First-principles data

According to r2SCAN, triclinic scandium zirconate (P-1, #2) has a specific heat capacity at constant volume c_V (T = 298 K) of 0.558 J/g·K.

At the r²SCAN+rVV10 level, orthorhombic Sr5Sn2P6 (Pbam, #55) shows a specific heat capacity at constant volume c_V (T = 298 K) of 0.352 J/g·K.

At the r²SCAN+U+rVV10 level, molysite (ferric chloride) (R-3, #148) shows a specific heat capacity at constant volume c_V (T = 298 K) of 0.568 J/g·K.

According to r²SCAN+U, rhombohedral ZnMn(CO3)2 (R-3, #148) has a specific heat capacity at constant volume c_V (T = 298 K) of 0.651 J/g·K.

According to r2SCAN, cubic MoSI (F-43m, #216) has a specific heat capacity at constant volume c_V (T = 298 K) of 0.262 J/g·K.

According to r²SCAN+rVV10, trigonal Mg2TeSe (P3m1, #156) has a specific heat capacity at constant volume c_V (T = 298 K) of 0.363 J/g·K.

At the r2SCAN level, orthorhombic Mg5Se4S (Immm, #71) shows a specific heat capacity at constant volume c_V (T = 298 K) of 0.497 J/g·K.

At the r2SCAN level, tetragonal Zr2RuPtSb2 (I-42d, #122) shows a specific heat capacity at constant volume c_V (T = 298 K) of 0.196 J/g·K.

At the r2SCAN level, AgSiBO4 (I-4) shows a specific heat capacity at constant volume c_V (T = 298 K) of 0.510 J/g·K.

At the r2SCAN level, monoclinic Na2Tl2B10O17 (C2/c, #15) shows a specific heat capacity at constant volume c_V (T = 298 K) of 0.510 J/g·K.

At the r²SCAN+rVV10 level, orthorhombic RbTbZnTe3 (Cmcm, #63) shows a specific heat capacity at constant volume c_V (T = 298 K) of 0.211 J/g·K.

According to r2SCAN, LiBa4CuO4(CO3)2 (I-42m) has a specific heat capacity at constant volume c_V (T = 298 K) of 0.415 J/g·K.

According to r²SCAN+rVV10, rhombohedral KYTe2 (R-3m, #166) has a specific heat capacity at constant volume c_V (T = 298 K) of 0.254 J/g·K.

According to r²SCAN+rVV10, tetragonal Ag2InGaTe4 (I-4, #82) has a specific heat capacity at constant volume c_V (T = 298 K) of 0.213 J/g·K.

At the r²SCAN+rVV10 level, TaOBr2Cl (C2/m) shows a specific heat capacity at constant volume c_V (T = 298 K) of 0.285 J/g·K.

At the r²SCAN+rVV10 level, SrCa2P2 (P-3m1) shows a specific heat capacity at constant volume c_V (T = 298 K) of 0.506 J/g·K.

At the r²SCAN+rVV10 level, MgBr2·2H2O (C2/m) shows a specific heat capacity at constant volume c_V (T = 298 K) of 0.673 J/g·K.

At the r2SCAN level, paracelsian-type SrGa2Si2O8 shows a specific heat capacity at constant volume c_V (T = 298 K) of 0.535 J/g·K.

According to r2SCAN, cubic boron arsenide (F-43m, #216) has a specific heat capacity at constant volume c_V (T = 298 K) of 0.397 J/g·K.

According to r2SCAN, SiO2 (C222) has a specific heat capacity at constant volume c_V (T = 298 K) of 0.736 J/g·K.

According to r2SCAN, tetragonal Ta4Rh5Sb5 (I-4, #82) has a specific heat capacity at constant volume c_V (T = 298 K) of 0.179 J/g·K.

At the r2SCAN level, double perovskite Cs2KAgF6 shows a specific heat capacity at constant volume c_V (T = 298 K) of 0.434 J/g·K.

At the r2SCAN level, Ag3PdSc3O8 (C2/m) shows a specific heat capacity at constant volume c_V (T = 298 K) of 0.426 J/g·K.

At the r2SCAN level, rhombohedral Zn3Al2SeS5 (R3, #146) shows a specific heat capacity at constant volume c_V (T = 298 K) of 0.494 J/g·K.